DFT results

Hf3ZrC2N2 [P4mm]; r2SCAN; volume of the unit cell 97.44 Å³; number of formula units Z 1
HfGeTe4 [Cmc21]; PET-OMAD-S+D3(BJ) (machine-learned potential); volume of the unit cell (Z = 4) 627.8 Å³; volume per atom 26.16 Å³